Calculated properties

Al4 Ba1 O8 Sr1 in P-31m; DFT (r2SCAN); volume of the unit cell: 190.3 Å³; number of formula units Z: 1
Cr2 In1 Te4 in Fd-3m; DFT (r2SCAN); cell volume V: 1645 Å³; number of atoms in the cell: 56; volume per atom: 29.38 Å³
Se1 Zr2 in P4/nmm; HSE12s+SOC; unit cell volume: 127.9 Å³; number of formula units Z: 2; volume per atom: 21.32 Å³
Mg2AgAlTe4 in I-42m; PBEsol+D3(BJ); cell volume: 486.6 Å³; number of atoms in the cell: 16
F6 K1 Sb1 in R-3; DFT-PBEsol; unit-cell volume (hexagonal axes): 375.7 Å³; number of formula units Z: 3; volume per atom: 15.65 Å³
Pb1 Sc2 in P63/mmc; PET-MAD-S 1.6 (machine-learned potential); cell volume V (Z = 2): 140.7 Å³; volume per atom: 23.45 Å³
Au1 Cu1 Sn2 in P3m1; DFT (r2SCAN); volume of the conventional unit cell (Z = 3): 249.0 Å³; volume per atom: 20.75 Å³
Ba3 Fe2 O5 Se1 in P4/mmm; DFT-PBEsol; cell volume (11 atoms): 181.3 Å³